| Compound | Space group | Case | Functional | Remark | Result |
|---|---|---|---|---|---|
| Y₃Ga₂Sn₂ | C2/m | - | HSE | - | density of states within about 0.4 eV of the Fermi level 0.470 states/eV per atom; shear modulus (Hill average) 40.02 GPa; Young's modulus (Hill average) 101.0 GPa; Poisson's ratio (Hill average) 0.262; longitudinal speed of sound in a polycrystal 4.482 km/s; transverse speed of sound in a polycrystal 2.546 km/s |
| ZrTi3Te8 | R-3m | -0.5% uniaxial strain along [1-100] | LDA | doubtful | density of states within about 0.4 eV of the Fermi level 0.491 states/eV per atom |
| Ti₈Ir₃Cu₅ | P4mm | - | r²SCAN | - | density of states within about 0.4 eV of the Fermi level 0.835 states/eV per atom |
| Zr₆IrSb₂ | P6̄2m | - | optB88-vdW | - | density of states within about 0.4 eV of the Fermi level 0.854 states/eV per atom |
| Sr₂Au₄AgGa₃ | C222 | neutral Ag antisite on the Ga site (4-fold site), 30-atom simulation cell | HSE | - | density of states within about 0.4 eV of the Fermi level 0.344 states/eV per atom |
| Nb₅MoCN₅ | P3m1 | - | rev-vdW-DF2 | - | density of states within about 0.4 eV of the Fermi level 0.260 states/eV per atom |
| MnFe₇B₈ | Cm | - | r²SCAN | - | density of states within about 0.4 eV of the Fermi level 0.461 states/eV per atom; spin polarisation near the Fermi level -32.50 %; largest spin moment on one atom 2.479 μB |